{"formula": "L21 AlNi2V", "xc": "HSE06", "remark": "without LO-TO splitting", "maximum zone-center phonon frequency (no LO-TO splitting) [cm-1]": 336}